- RuMnV in I4mm: DFT (r2SCAN) average QTAIM atomic volume of V 10.3 Å³, average QTAIM atomic volume of Mn 12.5 Å³, average QTAIM atomic volume of Ru 18.1 Å³
- CaHCl2 in C2/m: r²SCAN+rVV10 shifted to the HSE06 gap refractive index at 589 nm nearly normal to the bc plane 1.62, refractive index along the b axis at 589 nm 1.66, n(589 nm) at 5° from c 1.67
- Sr2GaAlSe5 in Cmc21, N on Se's site, site 4a at 0 0.31 0.29: r²SCAN+rVV10 with HSE06 band edges number of unpaired electrons per defect of charge +2 1, number of unpaired electrons per defect of charge +1 0.00, number of unpaired electrons per defect of charge 0 1, number of unpaired electrons per defect of charge -1 0.00
- WMnIr2 in Pmm2: DFT (r2SCAN) largest atomic magnetic moment 3.45 μB, saturation magnetisation μ_0M_s 0.00 T, magnitude of the spin polarization at the Fermi level 0.00 %, energy gain of the FM state over the most stable alternative spin configuration -242 meV per magnetic atom
- akimotoite (MgSiO3): DFT (r2SCAN) avg. Bader charge (Mg) 1.76 e, avg. Bader charge (Si) 3.32 e, avg. Bader charge (O) -1.69 e
- CuAu4 in I4/mmm: DFT (r2SCAN) a 2.926 Å, cell parameter along the c axis 19.12 Å, mass density 17.27 g/cm^3, nearest-neighbor distance averaged over all atoms 2.766 Å
- Ag3AsO4 in P-43n, Ag vacancy migration, ion charge: 1, path: the easiest: HSE06 on a learned potential's paths migration energy 0.08 eV
- Hf5Zr5Sn6 in Amm2: DFT (r2SCAN) ΔE_f -0.5 eV/atom
- ZrNpSr2S6 in P21/c: r²SCAN+rVV10 electron density-of-states effective mass 9.8 m_0, N_C (300 K) 7.7e+20 cm^-3, CB1–CB2 separation within the CBM spin channel 0.00 eV, hole effective mass m_p* 3.0 m_0, hole DOS effective mass 3.1 m_0, N_V (300 K) 1.4e+20 cm^-3
- ScNiBi(110) [F-43m] covered by SrO(100) [Fm-3m]: r²SCAN+rVV10 with HSE06 band edges barrier height for holes going from the film to the substrate -3.58 eV, barrier height for electrons going from the substrate to the film 0.993 eV
- Ga2PdIrLa in P4/nmm: DFT (r2SCAN) principal component of the electric field gradient at the lanthanum site 4.39 ×10²¹ V/m², η_Q(La) 0.00, La quadrupolar coupling constant C_Q (absolute value) 21.9 MHz, maximum lanthanum nuclear quadrupole resonance (NQR) frequency 4.69 MHz, principal component of the electric field gradient at the palladium site 9.94 ×10²¹ V/m², η_Q(Pd) 0.00
- cubic TiBaO3 in Pm-3m: DFT (r2SCAN) mass density 6.08 g/cm^3, E_hull (compound itself excluded from the hull) 9 meV per atom, energy of cohesion 6.45 eV/atom [measured: density = 6.02 g/cm³ (cubic)]
- ZnRu3Hf4 in Pmmm: DFT (r2SCAN) N(E_F) with SOC 0.20 per eV per atom, E_coh (SOC) 6.18 eV/atom
- TiN(100) [Fm-3m] on an Au(111) [Fm-3m] substrate, fit 2: r²SCAN+rVV10 ideal work of separation 1.61 J/m2, shortest nearest-neighbor distance across the interface 2.73 Å, ΔΦ (film relative to the substrate) -2.43 eV
- PuAgBr6 in C2/m: r²SCAN+rVV10 average QTAIM atomic volume of Ag 18.2 Å³, average QTAIM atomic volume of Pu 18.9 Å³, average QTAIM atomic volume of Br 35.2 Å³
- Na4SbI in I41/amd: r²SCAN+rVV10 avg. Bader charge (Na) 0.81 e, avg. Bader charge (Sb) -2.25 e, avg. Bader charge (I) -0.98 e